First-principles data

rock-salt lanthanum monosulfide (Fm-3m), -1.6% biaxial strain in the (001) plane
functional: r2SCAN
remark: without LO-TO splitting
highest Γ-point phonon frequency: 280 cm⁻¹

UAl2Si2 (Cmmm)
functional: r2SCAN
volume: 17 A^3/atom

Nb (Im-3m)
functional: r2SCAN
magnetization M: 0.0 μB/atom

PbSe6Br2 (C2/m)
functional: HSE06
theoretical direct gap Eg^dir: 2.26 eV

hexagonal zinc selenide, +3% biaxial strain in the (0001) plane
functional: PBE0@PBE
theoretical Eg^dir: 2.671 eV
experiment: unstrained ZnSe (wurtzite, P63mc): band gap = 2.83 eV (300 K)

WMo2Se4S2 (P3m1)
functional: DD-r²SCANH with spin-orbit coupling
minimum direct energy gap less the fundamental gap with the dielectric-dependent hybrid DD-r²SCANH: 0.21 eV

Ba3SnS4 (R3m)
functional: r²SCAN+rVV10
enthalpy of formation: -2.0 eV per atom

YbB2C2 (P4/mbm)
functional: r2SCAN
remark: the magnetic order is undecided
magnetization M: 0.1 μB/atom

Ba2In13BiTe2 (Cmcm)
functional: r2SCAN
enthalpy of formation: -0.4 eV per atom

TiNbSiGe (Cmm2)
functional: PBEsol
min. optical phonon freq. at Γ (imag. as negative): 35.12 cm⁻¹
electron-phonon coupling constant λ: 0.760
electronic MFP λe (T = 300 K): 3.661 nm

Li2CdSiS4 (I-4)
functional: HSEsol
magnetization M: 0.0 μB/atom

antifluorite sodium oxide
functional: PBEsol
static dielectric constant κ: 7
experiment: static permittivity = 15 (at 450 MHz)

Sr4HfRu3O12 (P21/c)
functional: r2SCAN
density: 6.80 g cm⁻³
energy relative to the most stable decomposition products: 1 meV/atom
atomization energy per atom: 5.78 eV per atom

TlAg2GaTe4 (I-4)
functional: HSE06
theoretical Eg: 0.6 eV

Ba2PbZrO6 (P4/mbm)
functional: r2SCAN
volume: 15 A^3/atom

LaZrPt (I4/mmm)
functional: PBE
magnetization M: 0.0 μB/atom

Ba2FeTiO6 (P4/mmm), neutral O vacancy, O-rich
functional: r²SCAN+U
defect formation enthalpy ΔHf: 0.1 eV

NaCr4O2N3 (R-3m)
functional: r2SCAN
enthalpy of formation: -1.4 eV per atom

Cr2V3Se6 (P312)
functional: r2SCAN
remark: the magnetic order is undecided
maximum on-site magnetic moment: 3.03 Bohr magnetons
magnetisation μ0M: 0.17 T
energetic preference for ferromagnetism over the lowest-lying alternative ordering: -74 meV per magnetic atom

MoBr2Cl (C2/c)
functional: r²SCAN+U+rVV10
enthalpy of formation: -0.9 eV per atom

CaLu3N3 (Pm-3m), no spin
functional: r2SCAN
volume: 16 A^3/atom

MgZnTe2 (P-4m2), -4.5% biaxial strain in the (001) plane
functional: MACE-MPA-0+D3(BJ) (machine-learned potential)
strain energy: 18.18 meV/atom
⟨σ∥⟩ (tension positive): -2.200 GPa

sodium bismuth fluoride (R-3m)
functional: HSE06
theoretical Eg: 6.0 eV

B1 potassium fluoride, +2% biaxial strain in the (001) plane
functional: PBEsol+D3(BJ)
strain energy: 4.143 meV/atom
⟨σ∥⟩ (tension positive): 1.779 GPa

CoV3O6 (P1)
functional: r²SCAN+U
volume: 10 A^3/atom

CaTe2 (Pa-3)
functional: r²SCAN+rVV10
density: 4.61 g cm⁻³
energy relative to the most stable decomposition products: 86 meV/atom
atomization energy per atom: 3.61 eV per atom

Ta3NbC4 (P4/mmm)
functional: PBEsol
enthalpy of formation: -0.7 eV per atom

antifluorite lithium selenide
functional: GW (G0W0@PBE)
theoretical Eg^dir: 5.092 eV

delta-TiH2 (Fm-3m)
functional: CHGNet 0.3.0 (machine-learned potential)
remark: without LO-TO splitting
highest Γ-point phonon frequency: 749 cm⁻¹

Li5Fe3Si2O10 (P1)
functional: r²SCAN+U
maximum on-site magnetic moment: 3.86 Bohr magnetons
magnetisation μ0M: 0.34 T
energetic preference for ferromagnetism over the lowest-lying alternative ordering: -62 meV per magnetic atom

Ag2BrCl (P4mm)
functional: vdW-DF-cx
volume: 22 A^3/atom

CrTiCl3F3 (C2/c)
functional: r²SCAN+U
maximum on-site magnetic moment: 2.48 Bohr magnetons
magnetisation μ0M: 0.27 T
energetic preference for ferromagnetism over the lowest-lying alternative ordering: 6.1 meV per magnetic atom